DFT results

Calculations on Ag2AlBaTe4 (I-42m) with r2SCAN+rVV10 yield a mean interband ε″ (800–2500 nm) of 5.7.